{"formula": "Hf3CdC", "sg": "Cmcm", "xc": "GGA-PBEsol", "formation energy [eV atom⁻¹]": -0.48}
{"formula": "K3Cr(CN)6", "sg": "P21/c", "xc": "r²SCAN", "energy separation between the spin-up and spin-down valence band maxima [eV]": 1.17, "absolute difference between majority- and minority-spin CBM energies [eV]": 2.09}